{"compound": "Li2Mn3F8", "space_group": "P-1", "method": "r²SCAN+U", "magnetic moment [μB per formula unit]": 5.00}
{"compound": "MnIr5", "space_group": "Cmmm", "method": "WC", "total spin moment per formula unit [μB]": 1.97}
{"compound": "pyrite-type FeTe2", "method": "GGA-PBE", "net magnetic moment per formula unit [μB]": 0.00}
{"compound": "Bi2Se", "space_group": "P-3m1", "method": "r²SCAN+rVV10", "total magnetic moment [μB/formula unit]": 0.00}
{"compound": "orthorhombic perovskite KNbO3", "method": "r²SCAN+rVV10", "net moment [μB/formula unit]": 0.00}
{"compound": "2H-GaAs", "method": "r²SCAN+rVV10", "net magnetic moment per formula unit [μB]": 0.00}
{"compound": "Ni7(PO4)6", "space_group": "P-1", "method": "r²SCAN+U", "remark": "the magnetic order is undecided", "magnetic moment [μB per formula unit]": 10.00}
{"compound": "Ir7Ga8", "space_group": "Pm-3m", "method": "r²SCAN", "net moment [μB/formula unit]": 0.00}
{"compound": "Sr2CrTaO6", "space_group": "Fm-3m", "method": "r²SCAN", "total spin moment per formula unit [μB]": 0.00}
{"compound": "Y8C3S", "space_group": "R-3m", "method": "r²SCAN+rVV10", "total spin moment [μB/formula unit]": 2.15}
{"compound": "FrRbMnF5", "space_group": "Pmmm", "method": "Hartree-Fock", "total magnetic moment [μB/formula unit]": 0.00}
{"compound": "CsCe6O12", "space_group": "P-3m1", "method": "r²SCAN", "remark": "the magnetic order is undecided", "magnetic moment per formula unit [μB]": 1.00}
{"compound": "Li2Ag4Te3", "space_group": "P2/c", "method": "r²SCAN+D4", "net moment [μB per formula unit]": 0.00}
{"compound": "Sr2Ni3O5", "space_group": "Immm", "method": "r²SCAN", "net magnetic moment [μB per formula unit]": 0.00}
{"compound": "CsRbCuSb", "space_group": "Ama2", "method": "r²SCAN+rVV10", "net magnetic moment [μB/formula unit]": 0.00}
{"compound": "Co3ScO6", "space_group": "C2/m", "method": "r²SCAN", "total magnetic moment [μB/formula unit]": 0.00}
{"compound": "LuSc3Mn4Si4", "space_group": "Pm", "method": "r²SCAN", "magnetic moment [μB per formula unit]": 0.00}
{"compound": "InBS3", "space_group": "P-1", "method": "r²SCAN", "magnetic moment per formula unit [μB]": 0.00}
{"compound": "ThCr2Si2-type PrCo2P2", "method": "r²SCAN", "remark": "4f moments left out", "magnetic moment [μB per formula unit]": 1.71}
{"compound": "Ta3Os2C3", "space_group": "I4/mmm", "method": "r²SCAN", "total spin moment [μB per formula unit]": 0.00}
{"compound": "LaFe2Al8", "space_group": "Pbam", "method": "r²SCAN", "total magnetic moment [μB/formula unit]": 0.00}
{"compound": "MnFe2Pt4Ni5", "space_group": "Pmmm", "method": "DFT-LDA", "remark": "another spin order may be lower", "net magnetic moment [μB/formula unit]": 13.70}
{"compound": "NaSbS2", "space_group": "Fd-3m", "method": "r²SCAN", "total magnetic moment [μB per formula unit]": 0.00}
{"compound": "Cs3CdTl5", "space_group": "Cmcm", "method": "r²SCAN+rVV10", "total magnetic moment [μB per formula unit]": 0.00}
{"compound": "Ti2MoCu2", "space_group": "I4/mmm", "method": "r²SCAN", "magnetic moment per formula unit [μB]": 0.00}
{"compound": "Ag2WSe4", "space_group": "I-42m", "method": "r²SCANh", "total spin moment [μB/formula unit]": 0.00}
{"compound": "Cr2SiO4", "space_group": "Fddd", "method": "r²SCAN+U", "total magnetic moment [μB per formula unit]": 0.00}
{"compound": "CaCrTeO6", "space_group": "Cc", "method": "r²SCAN+U", "magnetic moment per formula unit [μB]": 0.00}
{"compound": "Sr7ZnMn16F48", "space_group": "P3", "method": "HSE", "remark": "the magnetic order is undecided", "net magnetic moment [μB per formula unit]": 70.00}
{"compound": "Li2MgZnN2", "space_group": "R3m", "method": "r²SCAN", "net moment [μB/formula unit]": 0.00}
{"compound": "NaCaBi", "space_group": "P4/nmm", "method": "r²SCAN", "total magnetic moment [μB/formula unit]": 0.00}
{"compound": "ScTiNbB6", "space_group": "P63/mmc", "method": "r²SCAN", "net magnetic moment [μB per formula unit]": 0.00}